DFT results

monoclinic Cu5Pt (space group Cm); r²SCAN; mean Bader charge (Pt) -0.59 e; mean Bader charge (Cu) 0.12 e
orthorhombic Ir6Sc3Si5 (space group Pmmn); r²SCAN; mean Bader charge (Sc) 1.65 e; mean Bader charge (Ir) -1.59 e; mean Bader charge (Si) 0.92 e
monoclinic In2HgI8 (space group C2/m); r2SCAN+rVV10; mean Bader charge (Hg) 0.53 e; mean Bader charge (In) 1.15 e; mean Bader charge (I) -0.35 e
Mo2Mn3Ni (space group P63/mmc); r²SCAN; mean Bader charge (Mo) 0.22 e; mean Bader charge (Mn) 0.10 e; mean Bader charge (Ni) -0.74 e